Calculated properties

Q: What does PET-OMAD-S (machine-learned potential) give for CdAs2O6 in P-31m?
A: The lowest Γ-point phonon frequency excluding acoustic modes (imaginary reported as negative) is 132.0 cm-1, the mean linear expansion coefficient α at 300 K is 7.598 ×10⁻⁶ K⁻¹, the Grüneisen parameter at 300 K is 1.089, the isobaric heat capacity at 300 K is 161.91 J/(mol K) and the S(298.15 K) is 156.60 J/(mol K).

Q: What does PBEsol+DMFT give for the (001) surface of LaFeSi2 in Cmcm (6.0 Å film)?
A: The electronic specific heat coefficient is 41.76 mJ/(mol K²).

Task: estimate the r²SCAN result for Fe₂Ni₆Ga in C2/m, monoclinic.
Answer: distance to the convex hull 45 meV atom⁻¹, atomisation energy per atom 4.60 eV per atom, electronic DOS g(EF) 0.72 per eV per atom, Sommerfeld constant without mass enhancement 15.21 mJ/(mol K²) and mass per unit volume 8.85 g/cc

Task: estimate the r²SCAN result for Mg8Ir4B in Fd-3m.
Answer: distance to the convex hull 15 meV atom⁻¹, atomisation energy per atom 4.14 eV per atom, electronic DOS g(EF) 0.36 per eV per atom, Sommerfeld constant without mass enhancement 11.0 mJ/(mol K²), mass per unit volume 7.20 g/cc and formation energy E_f calculated with spin–orbit coupling (SOC) -0.397 eV per atom

Task: estimate the r2SCAN+U result for NiVO₄ in C2/m, monoclinic.
Answer: distance to the convex hull 125 meV atom⁻¹, electronic DOS g(EF) 0.17 per eV per atom, Sommerfeld constant without mass enhancement 2.40 mJ/(mol K²) and mass per unit volume 4.32 g/cc

Q: What does r2SCAN+rVV10 give for amorphous Al54Hf46 oxynitride with 31% N (remark: a learned potential made the glass)?
A: The S_vib(300 K) is 2.02 k_B per atom and the ZPE is 79.8 meV atom⁻¹.

Task: estimate the r²SCAN result for SrCoGa₆ in P4/mmm, tetragonal.
Answer: distance to the convex hull 60 meV atom⁻¹, atomisation energy per atom 3.26 eV per atom, electronic DOS g(EF) 0.39 per eV per atom, Sommerfeld constant without mass enhancement 7.28 mJ/(mol K²) and mass per unit volume 6.44 g/cc

Q: What does PBEsol+DMFT give for Ni₂Pt in P3̄m1, trigonal?
A: The electronic specific heat coefficient is 38.49 mJ/(mol K²).

Q: What does r²SCAN give for ScV₂Ga₄ in I4/mmm, tetragonal?
A: The constant-volume heat capacity at 50 K is 36.4 J/(mol K), the constant-volume heat capacity at 100 K is 99.4 J/(mol K), the constant-volume heat capacity at 200 K is 148.4 J/(mol K), the constant-volume heat capacity at 298 K is 162.4 J/(mol K), the constant-volume heat capacity at 600 K is 171.5 J/(mol K) and the constant-volume heat capacity at 1000 K is 173.6 J/(mol K).

Task: estimate the r2SCAN+rVV10 result for amorphous SiMgOxNy (Si:Mg = 94:6, O:N = 27:73) (remark: a learned potential made the glass).
Answer: S_vib(300 K) 1.31 k_B per atom and ZPE 109 meV atom⁻¹

Task: estimate the PBEsol+DMFT at 600 K with a fixed double counting result for TiV₅Ga₂ in R3m, rhombohedral (double counting: fixed, bands: pbesol, kelvin: 600).
Answer: magnetic-ion share of the DMFT DOS at the gap edge where that share is smaller (0 if gapless or if a wide band sets the gap) 0.00 % and electronic heat capacity coefficient by DMFT 19.2 mJ/(mol K²)

Task: estimate the r²SCAN result for Mg₂InCr₃S₈ in R3̄m, rhombohedral.
Answer: constant-volume heat capacity at 50 K 48 J/(mol K), constant-volume heat capacity at 100 K 150 J/(mol K), constant-volume heat capacity at 200 K 267 J/(mol K), constant-volume heat capacity at 298 K 308 J/(mol K), constant-volume heat capacity at 600 K 339 J/(mol K) and constant-volume heat capacity at 1000 K 346 J/(mol K)